{"formula": "Pd₄Ge", "sg": "Cmmm, no. 65", "xc": "PET-MAD-S 1.6 (machine-learned potential)", "K_0 [GPa]": 148}
{"formula": "Hf₃ZrC₄", "sg": "Pm3̄m, no. 221", "xc": "PBEsol", "K_0 [GPa]": 246}
{"formula": "YVSi", "sg": "P4/nmm, no. 129", "xc": "r²SCAN", "K_0 [GPa]": 102}
{"formula": "LaB₂O₄F", "sg": "Pbca, no. 61", "xc": "r²SCAN", "K_0 [GPa]": 85}
{"formula": "Al₈SbAs₇", "sg": "F4̄3m, no. 216", "xc": "r²SCAN", "K_0 [GPa]": 72}
{"formula": "V₆WSi", "sg": "Pm3̄, no. 200", "xc": "r²SCAN", "K_0 [GPa]": 210}
{"formula": "theta-aluminum(III) oxide", "xc": "r²SCAN", "K_0 [GPa]": 205, "experiment": "Al2O3 (phase not stated): bulk modulus 254.4 GPa (298 K, crystalline)"}
{"formula": "Ba₂Sr₃NiCu₄", "sg": "Cmcm, no. 63", "xc": "r²SCAN", "K_0 [GPa]": 24}
{"formula": "KIn₂O₃", "sg": "I4/mmm, no. 139", "xc": "r²SCAN", "K_0 [GPa]": 77}
{"formula": "MnCo₆Ga₆", "sg": "Immm, no. 71", "xc": "PET-OMat-S (machine-learned potential)", "K_0 [GPa]": 115}
{"formula": "Nb₈Re", "sg": "I4/mmm, no. 139", "xc": "PET-OMat-S (machine-learned potential)", "K_0 [GPa]": 186}
{"formula": "K₃Ni₂O₄", "sg": "Cmcm, no. 63", "xc": "r2SCAN+U", "K_0 [GPa]": 48}